Computed values

Formula & Space group & Method & Result \\
\hline
hexagonal cesium magnesium tribromide & P6$_3$/mmc & DFT (LDA) & position of the strongest Raman peak above 50 cm⁻¹ 160 cm⁻¹; dS/dΩ of the strongest Raman line with ω > 50 cm⁻¹ 183.6 10⁻⁹ per cm and steradian; total Raman dS/dΩ (non-LO modes with ω > 50 cm⁻¹) 270.4 10⁻⁹ per cm and steradian; strongest-peak-to-total Raman area ratio A$_{peak}$/A$_{total}$ 68 %; highest zone-centre vibrational wavenumber excluding the longitudinal-optical (LO) shift 343 cm⁻¹ \\
rhombohedral La$_2$CoGaO$_6$ & R$\bar{3}$ & r²SCAN+U & position of the strongest Raman peak above 50 cm⁻¹ 537 cm⁻¹; dS/dΩ of the strongest Raman line with ω > 50 cm⁻¹ 303.7 10⁻⁹ per cm and steradian; total Raman dS/dΩ (non-LO modes with ω > 50 cm⁻¹) 1186.5 10⁻⁹ per cm and steradian; contribution of the strongest Raman mode to the total peak area above 50 cm⁻¹ (without longitudinal optical modes) 26 %; highest zone-centre vibrational wavenumber excluding the longitudinal-optical (LO) shift 732 cm⁻¹ \\